Simulation summary

When tetragonal InGaSb2 [P-4m2] is calculated with SOGGA, the unit cell volume is 249.6 Å³ and the number of formula units Z is 2.

When B2 LaAg is calculated with GGA-PBE, the unit cell volume is 56.24 Å³, the number of formula units Z is 1 and the volume per atom is 28.12 Å³.

When monoclinic Ca2RuN2 [C2/m] is calculated with r²SCAN, the unit cell volume is 315.8 Å³, the number of formula units Z is 4 and the volume per atom is 15.79 Å³.

When monoclinic zirconium tribromide [C2/m] is calculated with optB86b-vdW, the unit cell volume is 476.5 Å³ and the number of formula units Z is 4.

We ran PET-OMat-S (machine-learned potential) on chalcopyrite cadmium silicon arsenide and found that its unit cell volume is 397.1 Å³ and its number of formula units Z is 4.

When Ta3MoSi2 [Fmm2] is calculated with r²SCAN, the unit cell volume (24 atoms) is 375.2 Å³.

When rhombohedral SrNiBr6 [R-3] is calculated with GGA-PBEsol, the unit cell volume (hexagonal axes, Z = 3) is 664.8 Å³.

We ran r²SCAN on AgInGa4S4Se4 [P-42m] and found that its unit cell volume (Z = 1) is 338.8 Å³.

When HfZrN2 [I41/amd] is calculated with SevenNet-0 (machine-learned potential), the unit cell volume is 192.0 Å³ and the number of formula units Z is 4.

When tetragonal Sn5S3Te2 [I4/mmm] is calculated with SevenNet-0 (machine-learned potential), the unit cell volume (20 atoms) is 561.9 Å³.

We ran revPBE on orthorhombic PbSrRu2O6 [Amm2] and found that its unit cell volume (Z = 2) is 255.7 Å³ and its volume per atom is 12.79 Å³.

When tetragonal AgCu2VTe4 [P-42m] is calculated with r²SCAN, the unit cell volume (8 atoms) is 223.1 Å³.